Simulation summary

compound, space group, system, theory, (0/+) level relative to the valence band maximum [eV], donor ionization energy (0/+) [eV], acceptor ionization energy (-/0) [eV], (-/0) level's depth below the conduction band minimum [eV], (2-/-) level relative to the valence band maximum [eV], (2-/-) level's depth below the conduction band minimum [eV]
Y4Al2O9, P21/c, "Y on Al's site, site 4e at 0.35 0.68 0.89", r2SCAN with HSE06 band edges, 1.29, 4.74, 5.69, 0.35, 5.78, 0.26